Computed values

| formula | symmetry | method | result |
|---|---|---|---|
| tetragonal TaCrIr2 | #123 | r²SCAN with spin–orbit coupling | orbital moment μ_L of Cr for b-axis magnetisation 0.034 μB |
| orthorhombic VCo5 | #65 | r²SCAN with spin–orbit coupling | orbital moment μ_L of V for b-axis magnetisation -0.017 μB; V orbital moment for magnetization along the c axis -0.021 μB |
| Mn2NiZn | P4mm | r²SCAN with spin–orbit coupling | Ni orbital moment for magnetization along the c axis 0.035 μB; local orbital moment on Ni for spin quantisation along the a axis 0.032 μB |
| orthorhombic Li2VF4 | #74 | r²SCAN with spin–orbit coupling | local orbital moment on V for spin quantisation along the a axis -0.024 μB; V orbital moment for magnetization along the c axis -0.023 μB |
| monoclinic Pb2CuCl6 | #14 | r²SCAN with spin–orbit coupling | Cu orbital moment for magnetization along [104] 0.022 μB; orbital moment μ_L of Cu for spins parallel to [1 0 0.26] 0.040 μB |
| orthorhombic CrFeRh2 | #47 | r²SCAN with spin–orbit coupling | local orbital moment on Cr for spin quantisation along the a axis 0.009 μB |
| orthorhombic TaCo4B2 | #65 | r²SCAN with spin–orbit coupling | local orbital moment on B for spin quantisation along the a axis -0.001 μB |
| tetragonal La4CoZn3 | #123 | r²SCAN with spin–orbit coupling | Co orbital moment for magnetization along the c axis 0.065 μB; local orbital moment on Co for spin quantisation along the a axis 0.063 μB |
| TiFeGa5 | P4/mmm | r²SCAN with spin–orbit coupling | local orbital moment on Fe for spin quantisation along the a axis 0.051 μB |
| AlCrF5 | Immm | r²SCAN with spin–orbit coupling | orbital moment μ_L of Cr for b-axis magnetisation -0.035 μB; local orbital moment on Cr for spin quantisation along the a axis -0.025 μB |
| tetragonal Sc2FeGa | #123 | r²SCAN with spin–orbit coupling | Sc orbital moment for magnetization along the c axis -0.003 μB; local orbital moment on Sc for spin quantisation along the a axis -0.002 μB |
| K2BeVSe4 | Fddd | r²SCAN with spin–orbit coupling | local orbital moment on V for spin quantisation along the a axis -0.030 μB; local orbital moment on Se for spin quantisation along the a axis 0.002 μB; V orbital moment for magnetization along the c axis -0.015 μB |